Calculated properties

Crystal	Symmetry	Functional	Result
Pt₂PbSn₃	No. 224	DFT (r2SCAN)	volume of the conventional unit cell 280.7 Å³; number of atoms in the cell 12
PdZrF8	P42/m	r2SCAN+rVV10	volume of the conventional unit cell 321.0 Å³; number of formula units Z 2; volume per atom 16.05 Å³
Zr₃Cu₂AuAl₃	No. 189	DFT (PBEsol)	volume of the conventional unit cell (Z = 1) 152.2 Å³; volume per atom 16.91 Å³
Ba₃SrNb₂O₉	No. 164	DFT (r2SCAN)	volume of the conventional unit cell (15 atoms) 235.4 Å³
ordered CdTe₀.₂₅S₀.₇₅	No. 215	PET-OMAD-S+D3(BJ) (machine-learned potential)	volume of the conventional unit cell 208.5 Å³; number of atoms in the cell 8; volume per atom 26.06 Å³
CdHgZnTe3	Imm2	Stillinger-Weber (force field)	volume of the conventional unit cell (Z = 2) 382.8 Å³
Rb3CaHg2Cl9	P-3m1	r2SCAN+rVV10	volume of the conventional unit cell (Z = 1) 440.6 Å³; volume per atom 29.37 Å³
Mg₂ZrIn	No. 123	DFT (r2SCAN)	volume of the conventional unit cell 88.77 Å³; number of atoms in the cell 4
Li₁₄Mg₂Si₃	No. 160	DFT (PBE)	volume of the conventional unit cell (hexagonal axes, Z = 3) 931.4 Å³; volume per atom 16.34 Å³
Pb₇S₂SeTe₄	No. 160	PET-MAD-S 1.6 (machine-learned potential)	volume of the conventional unit cell (hexagonal axes, Z = 3) 1335 Å³; volume per atom 31.79 Å³
RuPt₂	No. 12	DFT (PBEsol)	volume of the conventional unit cell (Z = 2) 86.68 Å³; volume per atom 14.45 Å³
CaInN	No. 129	r2SCAN+rVV10	volume of the conventional unit cell 108.1 Å³; number of formula units Z 2